First-principles data

| compound | symmetry | functional | result |
|---|---|---|---|
| CuKPuTe3 | Cmcm, #63 | r2SCAN+rVV10 | Cu quadrupolar coupling constant C_Q (absolute value) 0.586 MHz; Cu NQR frequency ν_NQR (highest line) 0.293 MHz |
| Ba6Mn2Na2O17Ta2 | P-3m1, #164 | r2SCAN+U | Mn quadrupolar coupling constant C_Q (absolute value) 0.891 MHz; Mn NQR frequency ν_NQR (highest line) 0.267 MHz; EFG tensor eigenvalue V_zz for Ta 0.145 ×10²¹ V/m²; Ta quadrupolar asymmetry parameter η_Q 0.00; Ta quadrupolar coupling constant C_Q (absolute value) 11.1 MHz; Ta NQR frequency ν_NQR (highest line) 2.39 MHz |
| La2MgP4Rh3 | P-4m2, #115 | DFT-r2SCAN | Mg quadrupolar coupling constant C_Q (absolute value) 0.717 MHz; Mg NQR frequency ν_NQR (highest line) 0.215 MHz |
| La2NiRhO6 | P21/c | r2SCAN+U | Ni quadrupolar coupling constant C_Q (absolute value) 5.33 MHz; Ni NQR frequency ν_NQR (highest line) 3.03 MHz; EFG tensor eigenvalue V_zz for Rh -16.9 ×10²¹ V/m²; Rh quadrupolar asymmetry parameter η_Q 0.11 |